compound  symmetry  theory  remark  Pugh's ratio B/G  longitudinal speed of sound [km/s]  S-wave velocity VS [km/s]  Debye sound velocity vD [km/s]  Debye temperature TD [K]  theoretical minimum κL [W m-1 K-1]
Sr2AuAl  P21/m  r2SCAN  metallic, and in good metals electrons carry most of the heat  2.70  3.16  1.57  1.77  166  0.35
CdBe4Te5  #119  r2SCAN+rVV10  -  1.75  4.33  2.47  2.74  281  0.61
La2InN3  C2/c  r2SCAN  -  2.00  4.79  2.62  2.93  336  0.83
RhGeO4  #109  r2SCAN  -  2.09  7.94  4.29  4.79  664  2.0
Y2Ni3B6  #65  r2SCAN  metallic, and in good metals electrons carry most of the heat  1.33  8.06  4.94  5.46  742  2.1
C24H20N2O6  #2  r2SCAN+rVV10  -  2.33  3.72  1.94  2.18  310  0.97
Y2HfO5  Pnma  r2SCAN  -  1.97  5.86  3.22  3.59  442  1.2
VRuAs  F-43m  r2SCAN  -  3.16  5.95  2.81  3.16  375  1.0
Nb6MoRu  #139  r2SCAN  metallic, and in good metals electrons carry most of the heat  2.56  5.84  2.96  3.32  383  0.99
Ba4Nb2O9  #164  r2SCAN  -  1.83  5.06  2.85  3.17  367  0.91
Zr2TiAuN  #123  r2SCAN  metallic, and in good metals electrons carry most of the heat  1.92  5.74  3.18  3.54  415  1.0
BaAu(SeO3)2  #15  r2SCAN  -  2.94  3.16  1.53  1.72  196  0.51